Calculated properties

According to r²SCAN+rVV10, C15H14FNO4 (Pc) has a mean Bader effective charge Q_B of C of 0.38 e, a mean Bader effective charge Q_B of H of 0.07 e, a mean Bader effective charge Q_B of O of -1.20 e, a mean Bader effective charge Q_B of N of -1.29 e and a mean Bader effective charge Q_B of F of -0.69 e. According to r²SCAN, ThBi₂Ba₃O₉ (P3̄m1) has a mean Bader effective charge Q_B of Ba of 1.61 e, a mean Bader effective charge Q_B of Bi of 2.21 e, a mean Bader effective charge Q_B of Th of 2.67 e and a mean Bader effective charge Q_B of O of -1.33 e. At the r²SCAN level, Cu₃CaBa₄O₉ (Pm3̄n) shows a mean Bader effective charge Q_B of Ba of 1.54 e, a mean Bader effective charge Q_B of Ca of 1.54 e, a mean Bader effective charge Q_B of Cu of 1.06 e and a mean Bader effective charge Q_B of O of -1.21 e. According to r²SCAN+rVV10, Pt₂FrSe₃ (R3̄m) has a mean Bader effective charge Q_B of Fr of 0.81 e, a mean Bader effective charge Q_B of Pt of 0.01 e and a mean Bader effective charge Q_B of Se of -0.27 e. At the r²SCAN+rVV10 level, C₈H₁₂F₆N₄O₆S₂Zn (P1̄) shows a mean Bader effective charge Q_B of F of -0.67 e. At the r²SCAN level, SnZnAgSc (Pmmm) shows a mean Bader effective charge Q_B of Sc of 1.47 e, a mean Bader effective charge Q_B of Ag of -0.63 e, a mean Bader effective charge Q_B of Zn of -0.18 e and a mean Bader effective charge Q_B of Sn of -0.65 e. At the r²SCAN level, Rh₂Ni₃ (I4/mmm) shows a mean Bader effective charge Q_B of Ni of 0.12 e and a mean Bader effective charge Q_B of Rh of -0.19 e. According to r²SCAN+rVV10, La7AuBr12 (P-1) has a mean Bader effective charge Q_B of La of 1.64 e, a mean Bader effective charge Q_B of Au of -2.52 e and a mean Bader effective charge Q_B of Br of -0.74 e. According to r²SCAN, CuYO₃ (Pbcm) has a mean Bader effective charge Q_B of Y of 2.28 e, a mean Bader effective charge Q_B of Cu of 1.25 e and a mean Bader effective charge Q_B of O of -1.18 e. At the r²SCAN level, Nb₂Zr₄C₃S₃ (C2/c) shows a mean Bader effective charge Q_B of Zr of 1.81 e, a mean Bader effective charge Q_B of Nb of 1.52 e, a mean Bader effective charge Q_B of C of -2.08 e and a mean Bader effective charge Q_B of S of -1.35 e. According to r²SCAN+rVV10, NpNaRb₂S₄ (P2/m) has a mean Bader effective charge Q_B of Rb of 0.80 e, a mean Bader effective charge Q_B of Na of 0.86 e, a mean Bader effective charge Q_B of Np of 2.05 e and a mean Bader effective charge Q_B of S of -1.13 e. At the r²SCAN+U+rVV10 level, CuSr₂O₂I₂ (I4/mmm) shows a mean Bader effective charge Q_B of Sr of 1.54 e, a mean Bader effective charge Q_B of Cu of 1.03 e, a mean Bader effective charge Q_B of O of -1.32 e and a mean Bader effective charge Q_B of I of -0.73 e. At the r²SCAN level, IrYGe₂ (Immm) shows a mean Bader effective charge Q_B of Y of 1.75 e, a mean Bader effective charge Q_B of Ir of -1.42 e and a mean Bader effective charge Q_B of Ge of -0.17 e. According to r²SCAN, Pt₁₂Pd₆Rh (R3̄) has a mean Bader effective charge Q_B of Rh of 0.27 e, a mean Bader effective charge Q_B of Pd of 0.09 e and a mean Bader effective charge Q_B of Pt of -0.07 e. At the r²SCAN level, Zn₃GdN₃ (P6₃/mmc) shows a mean Bader effective charge Q_B of Gd of 1.85 e, a mean Bader effective charge Q_B of Zn of 1.01 e and a mean Bader effective charge Q_B of N of -1.63 e. According to r²SCAN+U, MgCr3(SO4)6 (P1) has a mean Bader effective charge Q_B of Mg of 1.79 e, a mean Bader effective charge Q_B of Cr of 2.07 e, a mean Bader effective charge Q_B of S of 4.11 e and a mean Bader effective charge Q_B of O of -1.36 e. According to r²SCAN, AgNi₂Hf₂ (P4/mbm) has a mean Bader effective charge Q_B of Hf of 1.59 e, a mean Bader effective charge Q_B of Ni of -1.23 e and a mean Bader effective charge Q_B of Ag of -0.73 e. At the r²SCAN level, RuV₃Nb₂ (R3̄m) shows a mean Bader effective charge Q_B of Nb of 0.68 e, a mean Bader effective charge Q_B of V of 0.22 e and a mean Bader effective charge Q_B of Ru of -2.02 e. At the r²SCAN level, SrSiAs₂O₈ (C2/m) shows a mean Bader effective charge Q_B of Sr of 1.72 e, a mean Bader effective charge Q_B of Si of 3.36 e, a mean Bader effective charge Q_B of As of 2.87 e and a mean Bader effective charge Q_B of O of -1.35 e. According to r²SCAN+rVV10, Fe₄Te₃Se (Imm2) has a mean Bader effective charge Q_B of Fe of 0.57 e, a mean Bader effective charge Q_B of Te of -0.51 e and a mean Bader effective charge Q_B of Se of -0.74 e. According to r²SCAN+rVV10, SbTeCl (P3m1) has a mean Bader effective charge Q_B of Sb of 0.93 e, a mean Bader effective charge Q_B of Te of -0.28 e and a mean Bader effective charge Q_B of Cl of -0.65 e. At the r²SCAN level, Ti₂S₃ (C2/c) shows a mean Bader effective charge Q_B of Ti of 1.71 e and a mean Bader effective charge Q_B of S of -1.14 e. At the r²SCAN+rVV10 level, C₆H₁₀N₄O (P1̄) shows a mean Bader effective charge Q_B of C of 0.67 e, a mean Bader effective charge Q_B of H of 0.24 e, a mean Bader effective charge Q_B of O of -1.29 e and a mean Bader effective charge Q_B of N of -1.29 e. According to r²SCAN+rVV10, Ba₂GeSbTe₅ (Cmc2₁) has a mean Bader effective charge Q_B of Ba of 1.41 e, a mean Bader effective charge Q_B of Ge of 0.38 e, a mean Bader effective charge Q_B of Sb of 0.66 e and a mean Bader effective charge Q_B of Te of -0.77 e.